## Sr$_2$SnS$_3$ in Immm
r2SCAN+rVV10 shifted to the HSE06 gap results
calculated onset above band gap: 0.13 eV
onset of direct absorption at 10 per μm: 2.21 eV
direct absorption at 589 nm: 0.00 per μm
efficiency of an ideal solar cell 0.5 μm thick by direct absorption: 17.5 %

## Tl$_2$VBr$_5$ in Cmcm
r2SCAN+U+rVV10 shifted to the HSE06 gap results
calculated onset above band gap: 0.07 eV
onset of direct absorption at 10 per μm: 4.02 eV
direct absorption at 589 nm: 0.00 per μm
efficiency of an ideal solar cell 0.5 μm thick by direct absorption: 16.0 %

## Ba$_5$(AsO$_4$)$_3$S in P2$_1$/m
r2SCAN shifted to the HSE06 gap results
calculated onset above band gap: 0.25 eV
onset of direct absorption at 10 per μm: 6.49 eV
direct absorption at 589 nm: 0.57 per μm
efficiency of an ideal solar cell 0.5 μm thick by direct absorption: 14.7 %

## Tl2Ag2ZrSe4 in C2/m
r2SCAN+rVV10 shifted to the HSE06 gap results
calculated onset above band gap: 0.22 eV
onset of direct absorption at 10 per μm: 2.11 eV
direct absorption at 589 nm: 9.8 per μm
efficiency of an ideal solar cell 0.5 μm thick by direct absorption: 23.6 %

## Cs2Pd4U6S17 in P4/mnc
r2SCAN shifted to the HSE06 gap results
calculated onset above band gap: 0.08 eV
onset of direct absorption at 10 per μm: 2.05 eV
direct absorption at 589 nm: 18 per μm
efficiency of an ideal solar cell 0.5 μm thick by direct absorption: 26.3 %

## Cs$_3$Pm$_2$AcTe$_6$ in C2/m
r2SCAN+rVV10 shifted to the HSE06 gap results
remark: 4f levels left out
calculated onset above band gap: 0.57 eV
onset of direct absorption at 10 per μm: 2.81 eV
direct absorption at 589 nm: 0.00 per μm
efficiency of an ideal solar cell 0.5 μm thick by direct absorption: 7.2 %

## K$_2$LaBiTe$_4$ in P2/m
r2SCAN+rVV10 shifted to the HSE06 gap results
calculated onset above band gap: 0.24 eV
onset of direct absorption at 10 per μm: 2.64 eV
direct absorption at 589 nm: 0.00 per μm
efficiency of an ideal solar cell 0.5 μm thick by direct absorption: 13.8 %

## K$_5$SnSb$_3$ in P2$_1$/c
r2SCAN+rVV10 shifted to the HSE06 gap results
calculated onset above band gap: 0.11 eV
onset of direct absorption at 10 per μm: 1.63 eV
direct absorption at 589 nm: 16 per μm
efficiency of an ideal solar cell 0.5 μm thick by direct absorption: 30.5 %

## Ba2AgCuTe2F2 in P-4m2
r2SCAN shifted to the HSE06 gap results
calculated onset above band gap: 0.43 eV
onset of direct absorption at 10 per μm: 3.32 eV
direct absorption at 589 nm: 0.00 per μm
efficiency of an ideal solar cell 0.5 μm thick by direct absorption: 8.8 %

## K2LiUTe4 in P2/m
r2SCAN+rVV10 shifted to the HSE06 gap results
calculated onset above band gap: 0.04 eV
onset of direct absorption at 10 per μm: 1.65 eV
direct absorption at 589 nm: 20 per μm
efficiency of an ideal solar cell 0.5 μm thick by direct absorption: 30.2 %

## LaAgTe$_2$ in Amm2
r2SCAN+rVV10 shifted to the HSE06 gap results
calculated onset above band gap: 0.59 eV
onset of direct absorption at 10 per μm: 1.83 eV
direct absorption at 589 nm: 9.9 per μm
efficiency of an ideal solar cell 0.5 μm thick by direct absorption: 11.6 %

## Mg$_6$CoVO$_8$ in P4/mmm
r2SCAN+U shifted to the HSE06 gap results
calculated onset above band gap: 0.19 eV
onset of direct absorption at 10 per μm: 2.51 eV
direct absorption at 589 nm: 0.00 per μm
efficiency of an ideal solar cell 0.5 μm thick by direct absorption: 4.7 %

## LaOsO$_5$ in C2/c
r2SCAN shifted to the HSE06 gap results
calculated onset above band gap: 0.19 eV
onset of direct absorption at 10 per μm: 2.14 eV
direct absorption at 589 nm: 2.6 per μm
efficiency of an ideal solar cell 0.5 μm thick by direct absorption: 17.9 %

## C14H13BClF2N3O in P-1
r2SCAN+rVV10 shifted to the HSE06 gap results
calculated onset above band gap: 0.11 eV
onset of direct absorption at 10 per μm: 2.42 eV
direct absorption at 589 nm: 0.00 per μm
efficiency of an ideal solar cell 0.5 μm thick by direct absorption: 14.9 %

## Sr$_3$AsP in C2/c
r2SCAN+rVV10 shifted to the HSE06 gap results
calculated onset above band gap: 0.26 eV
onset of direct absorption at 10 per μm: 2.35 eV
direct absorption at 589 nm: 3.5 per μm
efficiency of an ideal solar cell 0.5 μm thick by direct absorption: 24.8 %

## Ba2NpS4 in Pbam
r2SCAN+rVV10 shifted to the HSE06 gap results
calculated onset above band gap: 0.11 eV
onset of direct absorption at 10 per μm: 3.13 eV
direct absorption at 589 nm: 0.00 per μm
efficiency of an ideal solar cell 0.5 μm thick by direct absorption: 10.5 %